* melt-quenched amorphous InSbTe (atomic ratio In:Sb:Te = 50:16.7:33.3): r2SCAN+rVV10 (remark: a learned potential made the glass; its conductivities tend to be high) Cahill-Pohl lower limit to the thermal conductivity at 300 K 0.30 W/(m·K), Cahill-Pohl minimum thermal conductivity at high temperature 0.31 W/(m·K), longitudinal sound speed cL 2.69 km s⁻¹, vT 1.44 km s⁻¹
* melt-quenched amorphous silicon titanium oxide (Si0.75Ti0.25O2): r2SCAN+rVV10 (remark: a learned potential made the glass) Cahill-Pohl lower limit to the thermal conductivity at 300 K 0.98 W/(m·K), Cahill-Pohl minimum thermal conductivity at high temperature 1.1 W/(m·K), longitudinal sound speed cL 5.62 km s⁻¹, vT 3.21 km s⁻¹
* amorphous Si92N8 at 2.439 g/cm³: r2SCAN+rVV10 (remark: a learned potential made the glass) Cahill-Pohl lower limit to the thermal conductivity at 300 K 1.1 W/(m·K), Cahill-Pohl minimum thermal conductivity at high temperature 1.4 W/(m·K), longitudinal sound speed cL 7.98 km s⁻¹, vT 4.52 km s⁻¹
* melt-quenched amorphous SiC (atomic ratio Si:C = 5:95, 3.284 g/cm3): r2SCAN+rVV10 (remark: a learned potential made the glass) Cahill-Pohl lower limit to the thermal conductivity at 300 K 1.8 W/(m·K), Cahill-Pohl minimum thermal conductivity at high temperature 5.7 W/(m·K), longitudinal sound speed cL 15.5 km s⁻¹, vT 9.91 km s⁻¹